Simulation summary

Within r2SCAN meta-GGA, CoCuF4 (cobalt copper fluoride) (P-42_1m) (superlattice period 2 + 2) is found to have a volume of 11 Å³/atom.
Within r2SCAN meta-GGA, MgNpTiO6 (magnesium neptunium titanium oxide) (P4_2nm) is found to have a volume of 12 Å³/atom.
Within r2SCAN+D3(BJ)-ATM, C4H9NO2Se (P-1) is found to have a volume of 9 Å³/atom.
Within GGA-PBEsol, Mo2CuAl5 (P4/mmm) is found to have a volume of 14 Å³/atom.